Simulation summary

With r2SCAN meta-GGA, we obtain for FeIr [P4/nmm] a cell volume (Z = 2) of 52.68 Å³. Calculations on RbAuS [P-6m2] with MS2 yield a cell volume of 80.38 Å³ and a number of atoms in the cell of 3. Calculations on scandium orthoaluminate [C2/c] with r2SCAN meta-GGA yield a cell volume (20 atoms) of 188.3 Å³. With MACE-MPA-0 (machine-learned potential), we obtain for MgPb2Sn2Te5 [Imm2] a cell volume (20 atoms) of 655.0 Å³. With DFT (PBEsol), we obtain for TiNb4 [I4/m] a cell volume (Z = 2) of 172.7 Å³. With DFT (PBEsol), we obtain for TiMoVN3 [Imm2] a cell volume (12 atoms) of 110.8 Å³ and a volume per atom of 9.236 Å³. Calculations on Sc11Ni4Cu9 [P4/mmm] with r2SCAN+rVV10 yield a cell volume of 379.2 Å³ and a number of atoms in the cell of 24. With DFT-LDA, we obtain for RuAgCu2 [P2/m] a cell volume of 51.90 Å³, a number of atoms in the cell of 4 and a volume per atom of 12.98 Å³.